DFT results

We ran r²SCAN+rVV10 on Ga₂TeSe₄ (I4/m) and found that its field gradient Vzz (Ga) is -1.99 ×10²¹ V/m², its field gradient's asymmetry (Ga) is 0.00, its quadrupole coupling size (Ga) is 8.22 MHz, its highest NQR line (Ga) is 4.11 MHz, its field gradient Vzz (Te) is -127 ×10²¹ V/m² and its field gradient's asymmetry (Te) is 0.00.
We ran r²SCAN+rVV10 on Rb₂Al₂Sb₃ (C2/m) and found that its mean phonon frequency (Rb) is 73 cm-1, its mean phonon frequency (Al) is 234 cm-1 and its mean phonon frequency (Sb) is 99 cm-1.